DFT results

- In<sub>6</sub>N<sub>4</sub>Ni<sub>13</sub>Pd<sub>5</sub> (space group P4/mmm, tetragonal): r2SCAN magnetic moment 0.00 μB per formula unit
- CoFe (space group Fd-3m, cubic): WC (remark: doubtful) magnetic moment 3.88 μB per formula unit
- B<sub>2</sub>C<sub>6</sub>Sr (space group Fmm2, orthorhombic): r2SCAN magnetic moment 0.00 μB per formula unit
- Al<sub>2</sub>EuH<sub>8</sub> (space group I4/m, tetragonal): r2SCAN magnetic moment 7.00 μB per formula unit
- Pd<sub>3</sub>V (space group R-3m, rhombohedral): MVS (remark: another spin order may be lower) magnetic moment 1.48 μB per formula unit
- BrGdI<sub>5</sub>Y (space group P1, triclinic): r2SCAN+rVV10 (remark: the magnetic order is undecided) magnetic moment 7.00 μB per formula unit
- double perovskite Ba<sub>2</sub>MnMoO<sub>6</sub>: r2SCAN magnetic moment 0.00 μB per formula unit
- cobalt digermanide (space group P-62m, hexagonal): r2SCAN (remark: another spin order may be lower) magnetic moment 0.70 μB per formula unit
- CuNi<sub>2</sub>O<sub>6</sub>Te (space group P1, triclinic): r2SCAN+U (remark: the magnetic order is undecided) magnetic moment 1.0 μB per formula unit
- Br<sub>2</sub>Cu<sub>3</sub>H<sub>6</sub>NiO<sub>6</sub> (space group R-3m, rhombohedral): r2SCAN+U magnetic moment 0.00 μB per formula unit
- C<sub>4</sub>Cr<sub>4</sub>Y (space group I4/m, tetragonal): PBEsol+SOC (remark: doubtful) magnetic moment 0.32 μB per formula unit
- C<sub>16</sub>Co<sub>2</sub>F<sub>24</sub>Se<sub>8</sub> (space group P-1, triclinic): HSE06 (remark: another spin order may be lower) magnetic moment 2.0 μB per formula unit
- thorium monocarbide (space group P-3m1, trigonal): r2SCAN magnetic moment 0.00 μB per formula unit
- B<sub>2</sub>CRh<sub>2</sub>U (space group Fmmm, orthorhombic): MGGAC (remark: another spin order may be lower) magnetic moment 2.31 μB per formula unit
- Ca<sub>3</sub>Lu<sub>2</sub>O<sub>6</sub> (space group P-3m1, trigonal): r2SCAN magnetic moment 0.00 μB per formula unit
- AgHgKSe<sub>2</sub> (space group Cmc2<sub>1</sub>, orthorhombic): r2SCAN+rVV10 magnetic moment 0.00 μB per formula unit